DFT-HSE06 run on Ra2AsBr (R-3m) finished: computed minimum vertical gap between the valence and conduction bands = 1.84 eV
DFT-HSE06 run on UFe3O6 (R-3) finished: computed minimum vertical gap between the valence and conduction bands = 0.94 eV
rev-vdW-DF2 run on Li3SbS4 (Pmn21) finished: computed minimum vertical gap between the valence and conduction bands = 2.10 eV
DFT-HSE06 run on Cd3Br2F4 (R-3m) finished: computed minimum vertical gap between the valence and conduction bands = 3.33 eV